Crystal; Space group; Functional; Remark; Result
A15 Mo3Pt; #223; PET-OMat-S (machine-learned potential); -; unit cell volume (8 atoms) 125.3 Å³
Cd4HgS4Se; R3m; DFT-PBEsol; -; "cell volume V (hexagonal axes) 764.5 Å³; number of formula units Z 3; volume per atom 25.48 Å³"
Mn4CoIr3; #139; DFT (LDA); -; "unit-cell volume 201.0 Å³; number of formula units Z 2"
Y4RuAs3; #221; DFT-r2SCAN; -; "unit-cell volume (Z = 1) 195.3 Å³; volume per atom 24.41 Å³"
InGa2AlSb3As; #1; DFT-r2SCAN; -; unit cell volume (8 atoms) 230.1 Å³
MnP-type NiSi; Pnma; DFT-PBEsol; -; "cell volume 94.46 Å³; number of atoms in the cell 8"
Ba2SrFeSn2O9; #156; DFT-PBEsol; -; "unit-cell volume (15 atoms) 196.9 Å³; volume per atom 13.13 Å³"
Cd2Hg4Se3S3; #1; HISS+SOC; -; cell volume V (12 atoms) 321.2 Å³
IrSbS; Pmn21; DFT (LDA); -; cell volume V (Z = 2) 111.9 Å³
ZrTiN2; P-6m2; PET-OMat-S (machine-learned potential); -; "conventional cell volume 43.65 Å³; number of atoms in the cell 4"
CaMgP2Te6; R3; rev-vdW-DF2; -; "cell volume (hexagonal axes) 934.7 Å³; number of atoms in the cell 30; volume per atom 31.16 Å³"
Cr2Ir; #227; r2SCAN+rVV10; -; "conventional cell volume 289.2 Å³; number of formula units Z 8"
Ba3Zn3AsP2H3; R3; MACE-MPA-0 (machine-learned potential); -; "unit cell volume (hexagonal axes, 36 atoms) 730.7 Å³; volume per atom 20.30 Å³"
Y3ScO6; #156; DFT-r2SCAN; -; volume of the conventional unit cell (Z = 1) 129.3 Å³
Mg4Pd3In; P4/mmm; PET-OMAD-S (machine-learned potential); doubtful: it relaxed to a cell whose proportions differ from the given one's by over 8%; "volume of the unit cell 135.3 Å³; number of formula units Z 1"
Cs2SnClBr5; I4mm; DFT-PBEsol; -; "unit cell volume 620.8 Å³; number of atoms in the cell 18"
CuAlTe2; R-3m; DFT-PBEsol; -; cell volume V (hexagonal axes, Z = 3) 260.8 Å³
ZrTaIr6; #123; DFT-r2SCAN; -; cell volume V (Z = 1) 121.0 Å³
Sc4V4SnGe3; #38; DFT-r2SCAN; -; "unit-cell volume 426.5 Å³; number of formula units Z 2"
Sr2SeI2; #164; r2SCAN+D4; -; unit cell volume (Z = 1) 197.1 Å³
Ti3Fe3GaSi2; P-62m; DFT-r2SCAN; -; unit cell volume (Z = 1) 122.6 Å³
FePt3; #63; DFT-PBEsol; not the ground state; volume of the conventional unit cell (16 atoms) 229.2 Å³
Pb8Se3STe4; R-3m; MACE-MPA-0 (machine-learned potential); -; "unit cell volume (hexagonal axes) 1555 Å³; number of atoms in the cell 48"
Ti4TcB2As; #140; DFT-r2SCAN; -; "unit-cell volume 414.4 Å³; number of formula units Z 4"